orthorhombic Al2B3O8H (Pnma); hybrid DFT (HSE06); computed band gap: 7.26 eV
triclinic Pu3MgK2O12 (P-1); r2SCAN shifted to the HSE06 gap; refractive index at 589 nm (at 34° from b): 2.06; refractive index at 589 nm (at 53° from c): 2.18; refractive index at 589 nm (at 47° from a): 2.31
CaNiRuB2 (I-4m2); DFT (r2SCAN); reflectance (450 nm): 37 %; reflectance (550 nm): 44 %; reflectance (633 nm): 46 %; reflectance (650 nm): 46 %
InS (R3m), holes; HSE06 + SOC; Seebeck coefficient at 900 K (doping 1e+18 per cm³): 608 μV/K; Seebeck coefficient at 900 K (doping 1e+19 per cm³): 411 μV/K; Seebeck coefficient at 900 K (doping 1e+20 per cm³): 220 μV/K; Seebeck coefficient at 900 K (doping 1e+21 per cm³): 73 μV/K
trigonal WZrHf2N4 (P3m1); DFT (r2SCAN); formation energy: -1.37 eV per atom
monoclinic Np2CeRb3S6 (C2/m); r2SCAN+rVV10; hole mass (along a): 8.6 m_e; hole mass (along b): 20 m_e
tetragonal IrCaGeSi2 (I4mm); DFT (r2SCAN); permittivity at 633 nm (ε1): -7.1; permittivity at 633 nm (ε2): 17
wurtzite-stannite Cu2HgGeS4 (Pmn21); r2SCAN + SOC (remark: The undoped crystal's own electrons and holes change the coefficient by 10 μV/K or more up to 10¹⁹ per cm³ at 600 K and up to 10²⁰ at 900 K, and the second set's often at heavier doping and lower temperature too. Those values, of which some even have their sign reversed, hang on the gap, and on giving electrons and holes the same relaxation time. r2SCAN usually makes a gap too narrow. HSE06 gives these bands a gap of 1.18 eV); undoped Seebeck coefficient (c, 300 K): -534 μV/K; undoped Seebeck coefficient (c, 600 K): -262 μV/K; undoped Seebeck coefficient (c, 900 K): -178 μV/K